Q: What does HISS give for AgCuF6 (space group P312) (+3.6% shear strain between [11-20] and [1-100]) (remark: without LO-TO splitting)?
A: The highest-frequency Γ mode without LO–TO splitting is 578 cm^-1.

Q: What does r2SCAN give for Ba2BiCuO6 (space group I4/mmm)?
A: The ρ_calc is 7.52 g/cm3.

Task: estimate the r²SCAN+SOC result for holes in BaBiO2Cl (space group Cmcm).
Answer: peak thermoelectric power factor per relaxation time at 300 K 10 ×10¹⁰ W/(m K² s), peak thermoelectric power factor per relaxation time at 600 K 18 ×10¹⁰ W/(m K² s) and peak thermoelectric power factor per relaxation time at 900 K 24 ×10¹⁰ W/(m K² s)

Q: What does HSE06 give for interstitial H in Bi2In4S9 (space group P-3c1)?
A: The (-/+) charge transition level above the VBM is 1.63 eV and the (-/+) charge transition level below the CBM is 0.32 eV.